Computed values

Al2Se3 [Cc] | r²SCAN | density 3.81 g/cm³ | cohesive energy 3.96 eV/atom; vs experimental value: density 3.91 g/cm³ (monoclinic); Al2Se3 (phase not stated): cohesive energy 3.93 eV per atom (heats of formation)
Sc3RuRh2 [P-3m1] | PBEsol | density 7.622 g/cm³ | mean distance to the nearest neighbour 2.742 Å | lattice constant a 4.494 Å | lattice constant c 5.503 Å | mean distance from Rh to its 8 nearest neighbours 2.754 Å | mean distance from Ru to its 8 nearest neighbours 2.748 Å
CuCdZnAlTe4 [Pc] | r²SCAN | density 5.49 g/cm³ | energy above competing phases 10 meV/atom | cohesive energy 2.87 eV/atom
Na2CoGeO4 [Pmn21] | r²SCAN+U | density 3.77 g/cm³ | energy above competing phases 28 meV/atom
NbSiP [P4/nmm] | r²SCAN | density 5.54 g/cm³ | energy above competing phases 16 meV/atom | cohesive energy 5.55 eV/atom | states at Fermi level 0.23 per eV per atom
Sc4PtNi2Ga [R-3m] | r²SCAN | density 6.877 g/cm³ | mean distance to the nearest neighbour 2.763 Å | lattice constant a 4.567 Å | lattice constant c 22.54 Å | mean distance from the Ni site to its 14 nearest neighbours 2.992 Å
WFeB [Pnma] | r²SCAN | density 13.25 g/cm³ | energy above competing phases 14 meV/atom | cohesive energy 6.58 eV/atom | states at Fermi level 0.57 per eV per atom
a-GaSbSe (atomic ratio Ga:Sb:Se = 24:9:67) | r²SCAN+rVV10 (remark: a learned potential made the glass) | density 4.79 g/cm³
Ba2Ag3InSn4 [P-4m2] | r²SCAN | density 7.16 g/cm³
MoBr2Cl2 [P2/c] | r²SCAN+D4 | density 3.86 g/cm³ | energy above competing phases 6 meV/atom
Li4OCl2 [I4/mmm] | r²SCAN | density 2.06 g/cm³ | energy above competing phases 16 meV/atom | cohesive energy 3.68 eV/atom
Ti2MnFe3 [R-3m] | r²SCAN | density 6.55 g/cm³ | cohesive energy 4.63 eV/atom | states at Fermi level 0.41 per eV per atom
Na4Zn3V3O12Cl [P-43n] | r²SCAN | density 2.82 g/cm³ | energy above competing phases -1 meV/atom | cohesive energy 4.77 eV/atom
SbSe [P-3m1] | rev-vdW-DF2 | density 5.96 g/cm³ | energy above competing phases 2 meV/atom | states at Fermi level 0.04 per eV per atom
Mg2Si5As8 [P-4] | r²SCAN | density 3.81 g/cm³ | energy above competing phases 149 meV/atom | cohesive energy 3.45 eV/atom
YGa3Ge [P-1] | r²SCAN | density 6.24 g/cm³ | energy above competing phases 7 meV/atom | cohesive energy 3.77 eV/atom | states at Fermi level 0.19 per eV per atom
La2Rh2Cd [P4/mbm] | r²SCAN | density 8.49 g/cm³ | energy above competing phases 51 meV/atom | cohesive energy 4.63 eV/atom | states at Fermi level 0.66 per eV per atom
NbMoS4 [Pm] | optB86b-vdW | density 4.78 g/cm³ | energy above competing phases 9 meV/atom | states at Fermi level 0.45 per eV per atom
Y4Co3NiSn2 [Cm] | r²SCAN | density 6.686 g/cm³ | mean distance to the nearest neighbour 2.636 Å | lattice constant a 7.670 Å | lattice constant b 7.676 Å | lattice constant c 7.248 Å | β of the conventional cell 105.3 °
ZrNiMo metallic glass (atomic ratio Zr:Ni:Mo = 56:36:8) | r²SCAN (remark: a learned potential made the glass) | density 7.442 g/cm³ | mean coordination 12.27 | mean bond length 2.948 Å | formation energy -0.183 eV/atom
Al5Cu2Fe metallic glass | r²SCAN (remark: a learned potential made the glass; some cells are partly ordered) | density 4.72 g/cm³
GeWO4 [P213] | r²SCAN | density 5.49 g/cm³ | cohesive energy 5.76 eV/atom
Fe2ZnGa [P4/mmm] | r²SCAN | density 8.02 g/cm³ | energy above competing phases 22 meV/atom | cohesive energy 3.48 eV/atom | states at Fermi level 0.52 per eV per atom
LaAgSb2 [P4/nmm] | r²SCAN+rVV10 | density 7.70 g/cm³
a-AsSbSe (atomic ratio As:Sb:Se = 37:8:55) | a learned potential | density 4.422 g/cm³ | number density 32.920 atoms/nm³ | mean coordination 2.482
ordered Mg0.75Cd0.125Zn0.125O [P4/mmm] | r²SCAN | density 4.69 g/cm³ | energy above competing phases 79 meV/atom | cohesive energy 4.73 eV/atom
Cu3NiO5 [C2/c] | r²SCAN+U | density 5.94 g/cm³ | energy above competing phases 16 meV/atom
Ba4FeTaO8 [Cmmm] | r²SCAN+U | density 6.85 g/cm³ | energy above competing phases -36 meV/atom
La3Au4 [R-3] | r²SCAN | density 11.11 g/cm³ | energy above competing phases -12 meV/atom | cohesive energy 4.54 eV/atom | states at Fermi level 0.72 per eV per atom
ScMnCo [P4mm] | r²SCAN | density 5.63 g/cm³ | energy above competing phases 48 meV/atom | cohesive energy 4.19 eV/atom | states at Fermi level 0.40 per eV per atom
Lu2Co12P7 [P-6] | r²SCAN | density 8.71 g/cm³
a-Hf–Y–Zr–Sc–O (15 at.% Hf, 9.3 at.% Y, 6.8 at.% Zr, 4.6 at.% Sc and 64.3 at.% O) | r²SCAN+rVV10 (remark: a learned potential made the glass) | density 7.087 g/cm³ | Young's modulus 147.205 GPa | mean coordination of the cations 6.484 | mean bond length 2.170 Å | formation energy -3.774 eV/atom